DFT-PBEsol predicts that LiTl (Pm-3m) has an ω_ln including spin–orbit interaction of 7.1 meV, a London magnetic penetration depth of the defect-free crystal with spin-orbit coupling (SOC) of 34 nm, a ξ_clean (incl. spin-orbit coupling) of 581 nm, a superconducting gap variation over the Fermi surface with SOC of 18 % and an electron–phonon coupling constant times mean square phonon energy, including spin–orbit coupling of 121 meV².